Computed values

Crystal; Space group; Case; Theory; Remark; Result; experimental value
RuB4; P42/nmc; -; MPB, on r2SCAN with the gap of HSE06; -; min. pitch of two adjacent waveguides operating at 1550 nm 938 nm; -
La₄ZnCdAs₈; I4̄2m; -; PET-MAD-S 1.6 (machine-learned potential); -; E_f -1.07 eV per atom; -
alpha-strontium disilicide; -; valence-band holes; HSE06 + spin-orbit coupling; -; "peak τ-scaled power factor σS²/τ at 300 K 10 ×10¹⁰ W/(m K² s); peak τ-scaled power factor σS²/τ at 600 K 29 ×10¹⁰ W/(m K² s); peak τ-scaled power factor σS²/τ at 900 K 41 ×10¹⁰ W/(m K² s)"; -
Al8SbAs7; F-43m; holes; r2SCAN + spin-orbit coupling; -; "peak thermoelectric power factor per relaxation time at 300 K for a thermopower magnitude of 100 μV/K or more 6.4 ×10¹⁰ W/(m K² s); peak thermoelectric power factor per relaxation time at 600 K for a thermopower magnitude of 100 μV/K or more 23 ×10¹⁰ W/(m K² s)"; -
Cs2NiF5; P4/mmm; -3.6% uniaxial strain along [001]; HSE06 hybrid DFT; -; average lateral strain 1.248 %; -
MoO₃ (molybdic anhydride); P4/nmm; -; HSE06 + spin-orbit coupling; -; "intrinsic electrical conductivity divided by the relaxation time at 600 K 0.0094 ×10¹⁸ per Ω m s; intrinsic electrical conductivity divided by the relaxation time at 900 K 0.19 ×10¹⁸ per Ω m s"; -
KGaTe2; I4/mcm; -; r2SCAN+rVV10; -; low-frequency dielectric constant 10.1; -
MgZr5Zn4; P4/mmm; (101) surface, 13.0 Å film; AM05; -; density of states N(E) averaged over approximately EF ± 0.2 eV 0.826 states/eV per atom; -
CaVNiSb2; F222; -; r2SCAN meta-GGA; -; net magnetization 0.35 μB/atom; -
chalcopyrite CdSiAs2; I-42d; O on As's site; r2SCAN with HSE06 band edges; -; "0–0 transition energy for electron capture starting from charge state 0 0.73 eV; lattice reorganization energy λ (e⁻ capture, initial q = 0) 0.63 eV; average phonon energy for electron capture in charge state 0 14 meV; lower bound to the Huang-Rhys S factor for electron capture at a centre in charge state 0 45.1; classical ΔEb for nonradiative electron capture at charge 0 0.00 eV"; -
La3Pd5Si; Imma; -; r2SCAN meta-GGA; -; "La 5d contribution to N(EF) in states per eV per La atom 0.63; La 4f contribution to N(EF) in states per eV per La atom 0.059; Pd 4d contribution to N(EF) in states per eV per Pd atom 0.15; Si 3p contribution to N(EF) in states per eV per Si atom 0.46"; -
Gd₂GeO₅; C2/c; for T = 300 K; r2SCAN meta-GGA; -; "cubic force at classical thermal amplitudes (% of harmonic) 15; percentage share of four-phonon interactions in the scattering of heat-conducting phonons 11; 100 × κC/(κP + κC) 16"; -
alpha-K₂Bi₈Se₁₃; -; As incorporated on the Bi sublattice (site 2 of 4), 1 in every 16 substituted; HSE06 hybrid DFT; -; "computed width of the largest electronic gap close to EF 1.359 eV; computed ε(lowest unoccupied) − ε(highest occupied) 1.359 eV"; undoped K2Bi8Se13 (phase not stated): band gap 0.76 eV
NaIF₆; R3̄; -; HSE06 hybrid DFT; -; computed electronic band gap 4.74 eV; -
Cu₂HgO₃; R3̄m; -; r2SCAN meta-GGA; -; density of states N(E) averaged over approximately EF ± 0.2 eV 0.667 states/eV per atom; -
Ba₂(BO₃)Br; P3̄m1; F incorporated on the O sublattice, at the chemical potential limit most favorable to the defect; r2SCAN with HSE06 band edges; further charges may be stable; "energy of formation for net charge +1 with the electron chemical potential at the VBM -2.08 eV; energy of formation for net charge 0 with the electron chemical potential at the VBM 1.71 eV; energy of formation for net charge -1 with the electron chemical potential at the VBM 7.03 eV"; -
RbSnBi; P6₃mc; neutral O interstitial defect, vs. pure elements, 24 atoms/cell; SevenNet-l3i5 (machine-learned potential); -; E_f -2.45 eV; -
TaRh₂Pt; P4/mmm; -; r2SCAN meta-GGA; -; "Ta quadrupolar asymmetry parameter ηQ 0.00; Vzz(Rh) -3.42 ×10²¹ V/m²; Rh quadrupolar asymmetry parameter ηQ 0.32"; -
MoP₂O₈; P2₁2₁2; -; HSE06 hybrid DFT; -; "high-frequency dielectric constant ε∞ 2.87; refractive index 1.69; double refraction 0.072; sub-gap reflectivity R 0.066; electronic polarizability αe 12.5 Å³ per formula unit"; -
GeAsTe₃; P3̄1m; -; r2SCAN + spin-orbit coupling; The undoped crystal's own electrons and holes change the coefficient by 10 μV/K or more up to 10¹⁹ per cm³ at 600 K and up to 10²⁰ at 900 K, and the second set's often at heavier doping and lower temperature too. Those values, of which some even have their sign reversed, hang on the gap, and on giving electrons and holes the same relaxation time. r2SCAN usually makes a gap too narrow. HSE06 gives these bands a gap of 0.53 eV; "300 K thermoelectric power (TEP) without doping -332 uV/K; 600 K thermoelectric power (TEP) without doping -154 uV/K; 900 K thermoelectric power (TEP) without doping -91 uV/K"; -
La₆Ru₂Sn; C2/m; -; r2SCAN meta-GGA; -; density of states at the Fermi level 0.78 per eV per atom; -
AuNO2F6; P2/m; -; B3LYP; -; computed minimum direct band gap 4.390 eV; -
Mg₆GeO₈; Fm3̄m; -; rigid-ion Morse (force field); -; V/N 10.1 Å3/atom; -
Cs₂AgAuS₂; P6̄m2; -; vdW-DF3-opt1; -; "elastic tensor component C44 16.78 GPa; ν_VRH 0.322; aggregate compressional wave velocity VP 3.143 km/s; aggregate shear-wave velocity VS 1.611 km/s; Debye characteristic temperature from elastic data 176.3 K"; -
Ba₂LaS₃; P3̄m1; -; DFT (PBEsol); -; "density of states N(E) averaged over approximately EF ± 0.2 eV 0.330 states/eV per atom; Hill shear modulus 32.19 GPa; Hill Young's modulus EH 81.69 GPa; elastic tensor component C11 98.34 GPa; elastic tensor component C12 31.62 GPa; elastic tensor component C13 44.70 GPa"; -
LaHfSb; I4/mmm; -; r2SCAN+rVV10; -; "mean net atomic charge of La from Bader analysis 1.15 e; mean net atomic charge of Hf from Bader analysis 0.62 e; mean net atomic charge of Sb from Bader analysis -1.77 e"; -
Ba₃SeS₂; P3̄m1; electron transport; r2SCAN + spin-orbit coupling; -; "Seebeck coefficient S at T = 600 K and doping concentration 1e+18 cm⁻³ -592 uV/K; Seebeck coefficient S at T = 600 K and doping concentration 1e+19 cm⁻³ -394 uV/K; Seebeck coefficient S at T = 600 K and doping concentration 1e+20 cm⁻³ -204 uV/K; Seebeck coefficient S at T = 600 K and doping concentration 1e+21 cm⁻³ -64 uV/K"; -
melt-quenched amorphous Al₂₁.₅Ba₁₀.₃Hf₇.₇La₃.₄O₄₄.₄N₁₂.₅; -; -; r2SCAN+rVV10; a learned potential made the glass; "average Born dynamical charge of aluminum 2.56 e; average Born dynamical charge of barium 2.71 e; average Born dynamical charge of hafnium 4.17 e; average Born dynamical charge of lanthanum 3.95 e; average Born dynamical charge of nitrogen -2.55 e; average Born dynamical charge of oxygen -2.17 e"; -
Lu₂CdSe₄; Fd3̄m; for T = 600 K; r2SCAN+rVV10; -; "frequency at 50% cumulative lattice thermal conductivity 24 cm^-1; frequency at 90% cumulative lattice thermal conductivity 67 cm^-1"; -
Cs₂SiO₂(OH)₂; P1̄; -; r2SCAN shifted to the HSE06 gap; -; "zero-frequency electronic refractive index 1.60; high-frequency dielectric constant ε∞ 2.56; index of refraction n for 589 nm light 1.62; long-wavelength refractive-index anisotropy 0.032; refractive-index anisotropy at 589 nm 0.033; Abbe number (νd) 60"; -
NaB(OH)₄ (sodium tetrahydroxoborate); P2₁2₁2₁; -; r2SCAN meta-GGA; signs depend on the cell's orientation; "r52^el 0.09 pm/V; r41^el 0.09 pm/V; r63^el 0.09 pm/V"; -
P2-sodium cobalt oxide; -; -; r2SCAN meta-GGA; -; bulk elastic modulus 159 GPa; -